First-principles data

* CsCl-type OsSi, start: PBEsol: G0W0@PBEsol inelastic lifetime τ of 2 eV electrons from PBEsol-based G0W0 10.5 fs, hot-electron inelastic scattering length at 2 eV by G0W0 starting from PBEsol 5.4 nm, hole lifetime at 2 eV (G0W0 on PBEsol) 19.8 fs, hole λ_inel (2 eV, G₀W₀ on PBEsol) 10.6 nm, hot-electron inelastic scattering length at 5 eV by G0W0 starting from PBEsol 3.6 nm